First-principles data

BaAu2SiS4 (space group C222_1) by r2SCANh => conventional cell volume (32 atoms) 782.4 Å³
CuAgN2C2O2 (space group C2/m) by MACE-MPA-0+D3(BJ) (machine-learned potential) (remark: doubtful: it relaxed to a cell whose proportions differ from the given one's by over 8%) => volume of the conventional unit cell (16 atoms) 226.9 Å³
intermetallic PaNi3 (space group P6_3/mmc) by r²SCAN => unit-cell volume (8 atoms) 113.4 Å³
intermetallic Ta4MoIr3 (space group I4/mmm) by PBEsol => unit-cell volume 256.5 Å³, number of atoms in the cell 16
Hf2TiTe6 (hafnium titanium telluride) (space group C2/m) by r2SCAN+D3(BJ) => cell volume (Z = 2) 547.6 Å³
VTa3C3Si (space group R3m) by r²SCAN => volume of the unit cell (hexagonal axes) 288.3 Å³, number of atoms in the cell 24, volume per atom 12.01 Å³
Ca3Sb2P (space group P63) by BEEF-vdW => unit cell volume (12 atoms) 366.8 Å³
ZrCrNb2C4 (zirconium chromium niobium carbide) (space group C2/m) by PBEsol => cell volume 173.9 Å³, number of atoms in the cell 16, volume per atom 10.87 Å³
boron phosphide (space group P6_3/mmc) by MS2 => cell volume V 40.48 Å³, number of atoms in the cell 4, volume per atom 10.12 Å³
intermetallic CrAu5 (space group C2/m) by r²SCAN => cell volume (12 atoms) 206.2 Å³
KPd2P2 (potassium palladium phosphide) (space group P4/mmm) by r²SCAN => cell volume V (Z = 1) 106.2 Å³
Cs2S4O13 (space group P-1) by r2SCAN+rVV10 => unit cell volume 614.1 Å³, number of formula units Z 2
B4AsN3 (space group P-43m) by PBEsol => unit cell volume 61.44 Å³, number of formula units Z 1, volume per atom 7.680 Å³
Ti6CoCu5 (space group C2/m) by PBEsol => cell volume V (Z = 2) 329.6 Å³, volume per atom 13.73 Å³
copper(I) iodide (space group P3m1) by LDA => conventional cell volume 293.6 Å³, number of formula units Z 6
InIBr2 (space group Cm) by HSE06+D3 => conventional cell volume 576.7 Å³, number of atoms in the cell 16
In2Al5P6As (space group R3m) by PBEsol => cell volume (hexagonal axes) 930.0 Å³, number of atoms in the cell 42, volume per atom 22.14 Å³
CuNi2VS4 (copper nickel vanadium sulfide) (space group P-42m) by r²SCAN => cell volume 147.6 Å³, number of formula units Z 1
intermetallic Ta3Mo5 (space group Im-3m) by r²SCAN => unit cell volume 263.1 Å³, number of formula units Z 2
In6P5As (space group C222) by r²SCAN => unit cell volume 628.2 Å³, number of formula units Z 2, volume per atom 26.17 Å³
Cd2SeTe (space group P3m1) by PBE0+SOC => conventional cell volume 128.0 Å³, number of formula units Z 1, volume per atom 32.01 Å³
BaMg2O3 (space group Immm) by r²SCAN => cell volume V 158.8 Å³, number of atoms in the cell 12
Rb2TlPO4 (space group Imm2) by HSE06 => unit-cell volume (Z = 2) 311.0 Å³
Si3GeO8 (space group P3m1) by SevenNet-l3i5 (machine-learned potential) => unit cell volume 218.3 Å³, number of atoms in the cell 12